Calculated properties

DFT (r2SCAN) gives ScAu8Ga2 (C2/m) a mean Bader basin volume (Sc) of 10.1 Å³, a mean Bader basin volume (Au) of 20.4 Å³ and a mean Bader basin volume (Ga) of 12.8 Å³.

r²SCAN+U gives Ni5 O24 P6 Ti1 (R3) a mean Bader charge (Ni) of 1.51 e, a mean Bader charge (Ti) of 2.48 e, a mean Bader charge (P) of 3.89 e and a mean Bader charge (O) of -1.39 e.

DFT (r2SCAN) predicts that Nb4 Pt1 Ru5 (C2/m) has a bulk modulus of 256 GPa.

DFT (r2SCAN) gives Zr2Pd3Ag (P4mm) an interband ε2 (3 eV) of 16 and an interband ε2 (5 eV) of 11.